Simulation summary

| Formula | Symmetry | System | measured | Theory | Result |
|---|---|---|---|---|---|
| HgCrO4 | I41/amd | - | - | r2SCAN+rVV10 | volume 13 Å³/atom |
| Cs$_2$NaLaP$_2$ | #11 | - | - | r2SCAN | formation energy -0.8 eV/atom |
| (010) C54 TiSi$_2$ surface | - | 10.3 Å film | TiSi2 (Fddd): work function 3.95 eV | AM05 | work function 4.4 eV |
| delafossite CuCoO$_2$ | #166 | - | - | PBEsol | calculated least direct gap 0.63 eV |